Calculated properties

Calculations on CuPt-ordered InAlP2 (R3m) (-2% biaxial strain in the (0001) plane) with HSE06 yield a computed min. direct gap of 2.466 eV, a ΔE vs. the undeformed cell of 10.37 meV per atom and an average of the two in-plane principal stresses (tension taken as positive) of -3.605 GPa. In experiments on Al0.5In0.5P (alloy, F-43m), the smallest direct gap is 2.61 eV (film, 6e+17 carriers per cm³, p-type cladding layer in laser structure, photoreflectance).
Calculations on CdZnSeTe (R3m, No. 160) with r2SCAN yield a formation energy from the elements of -0.60 eV/atom.
Calculations on the magnesium nickel arsenide MgNi2As (Cmcm, No. 63) with r2SCAN yield a formation energy from the elements of -0.32 eV/atom.
Calculations on Ir3RuS8 (R-3) with SevenNet-0 (machine-learned potential) yield a wavenumber of the lowest-lying optical phonon at the Brillouin zone centre (negative if imaginary) of 53.02 1/cm.
With AMSET without the carriers' screening of phonons (r2SCAN's bands fitted to HSE06's, with spin-orbit coupling), we obtain for MgAs2Te2Se2 (R-3m, No. 166) a polar optical phonon (POP) fraction of intrinsic electron scattering at 300 K of 93 %, an AMSET peak σS² along the most favourable axis divided by σS² along the least favourable axis at equal n-type doping and 300 K of 288.8, an n-type PF_max at 300 K (AMSET, best axis) of 5.1 μW/(cm K²), an AMSET n-type conductivity at 300 K for n = 10¹⁹ cm⁻³ of 246 S/cm and an electron mobility at n = 10¹⁹ cm⁻³ and 300 K (AMSET) of 153 cm²/Vs.
With r2SCAN, we obtain for ZrVP (Pnma) a mean atoms-in-molecules (AIM) basin volume for Zr of 14.1 Å^3, a mean atoms-in-molecules (AIM) basin volume for V of 12.2 Å^3 and a mean atoms-in-molecules (AIM) basin volume for P of 19.6 Å^3.
With r2SCAN, we obtain for the Fe-Co-Ni compound Fe2Co5Ni (I4/mmm, No. 139) an electronic density of states at the Fermi level N(E_F) of 0.53 per eV per atom.
With r2SCAN+rVV10, we obtain for BaMo3Te3 (P63/m) a dω/dP of the highest-frequency phonon of 1.5 cm-1/GPa, a Gruneisen parameter of the highest phonon mode of 0.29, a lowest Grüneisen parameter among modes from 50 cm-1 upward of 0.29 and a modulus of volume elasticity of 52 GPa.
Calculations on AgGaTeSe (Cc, No. 9) with r2SCAN+rVV10 and r2SCAN yield a conduction-band Fröhlich electron–phonon coupling constant of 0.176, an E_b (electron polaron) of 4.3 meV, an electron polaron mass of 0.091 m_e, a Frohlich coupling strength for holes of 0.323, a binding energy of the hole polaron of 8.0 meV and a mean longitudinal optical phonon energy of 25 meV.
Calculations on the palladium gallium oxide PdGaO2 (R-3m, No. 166) with r2SCAN yield a compression modulus of 190 GPa.
Calculations on LaYMn2Co2P4 (C222, No. 21) with MACE-MPA-0 (machine-learned potential) yield a wavenumber of the lowest-lying optical phonon at the Brillouin zone centre (negative if imaginary) of 91.64 1/cm.
Calculations on a zirconium antisite on the strontium site (Zr_Sr) in strontium zirconium oxide Sr2Zr3O8 (C2/m, No. 12) (in the growth that favours it most) with r2SCAN with HSE06 band edges (remark: further charges may be stable) yield an E_f(q = +2, E_F = E_VBM) of -7.52 eV and an E_f(q = +1, E_F = E_VBM) of -2.97 eV.
With BEEF-vdW, we obtain for the Nb-Co-Cu compound NbCoCu4 (F-43m, No. 216) (-1.5% biaxial strain in the (001) plane) a ΔE vs. the undeformed cell of 5.583 meV per atom and an average of the two in-plane principal stresses (tension taken as positive) of -4.579 GPa.
Calculations on the barium yttrium sulfide Ba2Y2S5 (P21/m, No. 11) with HSE06 yield a computed E_g (direct) of 2.38 eV and a density of 4.10 g/cm3.
Calculations on Fe0.7B0.24Co0.06 amorphous alloy with r2SCAN (remark: a learned potential made the glass; this method failed its lab check) yield a vibrational thermal conductivity at 300 K of 0.92 W/m-K.
Calculations on a substitutional aluminum impurity at the boron site (Al_B) in Fe5B2Si (I4/mcm, No. 140) (1 in 8) with PBEsol+DMFT yield a largest persistent d-electron local moment in the paramagnet of 1.254 μ_B and a maximum equal-time d-shell moment of 2.075 μ_B.